First-principles data

Ge3N4 (P31c), interstitial N, in equilibrium with the phases into which the crystal would decompose; r2SCAN with HSE06 band edges (remark: further charges may be stable); formation energy with Fermi level at valence band top (charge -3): 13.54 eV
SrMg2N2 (P-3m1), Mg vacancy, in the growth that favours it most; r2SCAN with HSE06 band edges; formation energy with Fermi level at valence band top (charge +1): 3.28 eV; formation energy with Fermi level at valence band top (charge -1): 4.01 eV; formation energy with Fermi level at valence band top (charge -2): 4.95 eV